Simulation summary

Ti2GeSi3 [Pmmn] was studied in r²SCAN, where its EFG Vzz (Ge) equals 12.1 ×10²¹ V/m², its asymmetry parameter of the electric field gradient at Ge equals 0.27, its magnitude of the Ge quadrupole coupling constant equals 57.2 MHz and its highest zero-field quadrupole resonance frequency of the Ge nuclei equals 9.47 MHz.
Within r²SCAN+rVV10, BaMnSe2 [P21/c] is found to have an EFG Vzz (Ba) of 4.70 ×10²¹ V/m², an asymmetry parameter of the electric field gradient at Ba of 0.36, a magnitude of the Ba quadrupole coupling constant of 26.8 MHz, a highest zero-field quadrupole resonance frequency of the Ba nuclei of 13.7 MHz, an EFG Vzz (Mn) of 3.48 ×10²¹ V/m² and an asymmetry parameter of the electric field gradient at Mn of 0.88.
Within r²SCAN, Ti2Tl2O5 [C2/m] is found to have an EFG Vzz (Tl) of -6.15 ×10²¹ V/m², an asymmetry parameter of the electric field gradient at Tl of 0.70, an EFG Vzz (Ti) of -2.48 ×10²¹ V/m², an asymmetry parameter of the electric field gradient at Ti of 0.61, a magnitude of the Ti quadrupole coupling constant of 14.8 MHz and a highest zero-field quadrupole resonance frequency of the Ti nuclei of 3.05 MHz.
HfZnSr2S5 [Cmc2_1] was studied in r²SCAN, where its EFG Vzz (Zn) equals 8.70 ×10²¹ V/m², its asymmetry parameter of the electric field gradient at Zn equals 0.40, its magnitude of the Zn quadrupole coupling constant equals 25.7 MHz, its highest zero-field quadrupole resonance frequency of the Zn nuclei equals 7.48 MHz, its EFG Vzz (Hf) equals -14.5 ×10²¹ V/m² and its asymmetry parameter of the electric field gradient at Hf equals 0.50.
Within r²SCAN, FeCo2Si [P4/mmm] is found to have an EFG Vzz (Si) of -1.82 ×10²¹ V/m² and an asymmetry parameter of the electric field gradient at Si of 0.00.
Within r²SCAN, IrFe2Si [Immm] is found to have an EFG Vzz (Fe) of 4.35 ×10²¹ V/m², an asymmetry parameter of the electric field gradient at Fe of 0.01 and an EFG Vzz (Si) of -2.04 ×10²¹ V/m².
CdCu2GeTeSe3 [Cm] was studied in r²SCAN+rVV10, where its EFG Vzz (Cu) equals 0.87 ×10²¹ V/m², its asymmetry parameter of the electric field gradient at Cu equals 0.99, its magnitude of the Cu quadrupole coupling constant equals 4.64 MHz, its highest zero-field quadrupole resonance frequency of the Cu nuclei equals 2.67 MHz, its EFG Vzz (Cd) equals 3.55 ×10²¹ V/m² and its asymmetry parameter of the electric field gradient at Cd equals 0.02.
Within r²SCAN, Mn4VTa [F-43m] is found to have an EFG Vzz (Ta) of 0.51 ×10²¹ V/m², an asymmetry parameter of the electric field gradient at Ta of 0.00, a magnitude of the Ta quadrupole coupling constant of 39.0 MHz, a highest zero-field quadrupole resonance frequency of the Ta nuclei of 8.36 MHz, an EFG Vzz (V) of 0.75 ×10²¹ V/m² and an asymmetry parameter of the electric field gradient at V of 0.00.
Ru2FeTa [P4/mmm] was studied in r²SCAN, where its EFG Vzz (Ru) equals -3.01 ×10²¹ V/m², its asymmetry parameter of the electric field gradient at Ru equals 0.00, its magnitude of the Ru quadrupole coupling constant equals 33.5 MHz and its highest zero-field quadrupole resonance frequency of the Ru nuclei equals 10.0 MHz.
Within r²SCAN+rVV10, CaAgK2Br5 [Cmc2_1] is found to have an EFG Vzz (Ag) of 10.4 ×10²¹ V/m², an asymmetry parameter of the electric field gradient at Ag of 0.53, an EFG Vzz (Ca) of 0.93 ×10²¹ V/m², an asymmetry parameter of the electric field gradient at Ca of 0.57, a magnitude of the Ca quadrupole coupling constant of 0.913 MHz and a highest zero-field quadrupole resonance frequency of the Ca nuclei of 0.189 MHz.
Within r²SCAN+rVV10, PdTa2Se4S2 [C2/m] is found to have an EFG Vzz (Ta) of -12.2 ×10²¹ V/m², an asymmetry parameter of the electric field gradient at Ta of 0.90, a magnitude of the Ta quadrupole coupling constant of 934 MHz, a highest zero-field quadrupole resonance frequency of the Ta nuclei of 183 MHz, an EFG Vzz (S) of -1.82 ×10²¹ V/m² and an asymmetry parameter of the electric field gradient at S of 0.84.
Within r²SCAN+U, V4CaO8 [C2/m] is found to have an EFG Vzz (Ca) of -3.55 ×10²¹ V/m², an asymmetry parameter of the electric field gradient at Ca of 0.19, a magnitude of the Ca quadrupole coupling constant of 3.50 MHz and a highest zero-field quadrupole resonance frequency of the Ca nuclei of 0.748 MHz.